Computed values

r²SCAN gives tetragonal Sc₄MgAg (space group P4/mmm) a magnetic moment of 0.5 μB per atom.